DFT results

compound, space group, system, theory, remark, result
La3Fe2Pd2Ge4, Immm, -, r2SCAN meta-GGA, -, ΔEf -0.76 eV per atom
Ti₂TaW₂Mo₄, C2/m, "(100) surface, 6.4 Å film", r2SCAN meta-GGA, -, specific surface energy 3.22 J m-2
Sc₉Mg₃O₂, P3̄m1, -, "r2SCAN+rVV10, for the best-conducting or the mean polarisation", above a zero of ε1 at 0.39 eV that is too damped to count, energy of the first plasmon for the polarisation of highest conductivity or averaged over polarisations 6.43 eV
Ti₈C₃N₂, C2/m, -, r2SCAN meta-GGA, -, avg. Bader charge (Ti) 1.28 e; avg. Bader charge (C) -2.13 e; avg. Bader charge (N) -1.91 e
MnPd₃Pt₃, R3̄, -, r2SCAN meta-GGA, -, bulk modulus 204 GPa
Y₄MnS₇, Cm, -, r2SCAN and HSE06, -, low-frequency dielectric constant 29.6
InGaBAs₃, Imm2, "Cd substitutional on In, 1 in 5", HSE06 hybrid DFT, -, calculated maximum bandgap in the neighbourhood of the Fermi energy 0.498 eV; calculated ε(lowest unoccupied) − ε(highest occupied) 0.000 eV
Y₂Sc₃Rh₂, C2/m, (101) surface, r2SCAN meta-GGA, -, specific surface energy 1.16 J m-2
La₂Ti₂O₅S₂, I4/mmm, conduction-band electrons, r2SCAN + SOC, "The undoped crystal's own electrons and holes change the coefficient by 10 μV/K or more up to 10¹⁸ per cm³ at 900 K, and the second set's often at heavier doping and lower temperature too. Those values hang on the gap, and on giving electrons and holes the same relaxation time. r2SCAN usually makes a gap too narrow. HSE06 gives these bands a gap of 1.98 eV", maximum power factor per unit relaxation time (PF/τ) at room temperature 9.4 ×10¹⁰ W/(m K² s); maximum power factor per unit relaxation time (PF/τ) at 600 K 18 ×10¹⁰ W/(m K² s); maximum power factor per unit relaxation time (PF/τ) at 900 K 26 ×10¹⁰ W/(m K² s)
InGa2N3, Cmc21, "O on N's site, site 4a at 0 0.19 0.59", HSE06 hybrid DFT, -, (+1/0) charge transition level above the VBM 2.15 eV; (+1/0) charge transition level below the CBM 0.02 eV
BaCuO₂, Cmcm, at 600 K, r2SCAN meta-GGA, -, intragrain lattice thermal conductivity along a for a grain size of 100 nm 1.5 W/mK; b-axis lattice thermal conductivity of a single 100 nm grain 1.8 W/mK; κL along c in a single 100 nm grain 2.9 W/mK
Ca₂MnRh₂, C2/c, -, r2SCAN meta-GGA, -, product of resistivity and electron mean free path along the least favourable axis 66.2 ×10⁻¹⁶ Ω m²